Compound	Space group	System	Theory	Remark	Result
zincblende GaAs	F-43m, no. 216	diffusion of the Fe_Ga-V_Ga complex, 3- charge state, unpaired electrons: 5	HSE06 hybrid DFT	-	migration barrier for 3D diffusion 2.01 eV
diamond-cubic Si	Fd-3m, no. 227	interstitial manganese (Mn_i) diffusion, 1+ charge state, unpaired electrons: 4	HSE06 hybrid DFT	-	migration barrier for 3D diffusion 0.61 eV
monoclinic ZrO2	-	diffusion of the F_O-V_O complex, 1+ charge state	r2SCAN meta-GGA	this method missed its lab check	migration energy within the (1 0 0) plane 2.48 eV
Y2O3	-	F migration by the vacancy mechanism, bixbyite, on O's site, paired with a vacancy of O, charge +1	r2SCAN meta-GGA	this method missed its lab check	activation energy for 3D migration 2.02 eV
monoclinic HfO2	P2_1/c, no. 14	diffusion of the Sr_Hf-V_Hf complex, 6- charge state	HSE06 hybrid DFT	The guest and the vacancy have formal charges of one sign, so they may repel, and be kept together only by the definition	migration barrier within the (1 0 0) plane 3.16 eV
SrCuO2	Cmcm, no. 63	vacancy-mediated strontium self-diffusion, ion charge: 2, path: the easiest	HSE06 on a learned potential's paths	-	migration energy 1.33 eV
Ni	Fm-3m	H migration by the interstitial mechanism, fcc	r2SCAN meta-GGA	-	migration barrier for 3D diffusion 0.40 eV
GeO2	P3121	Sb migration by the interstitial mechanism, α-quartz, charge +3	HSE06 hybrid DFT	-	migration energy (E_m) parallel to [0 0 1] 0.92 eV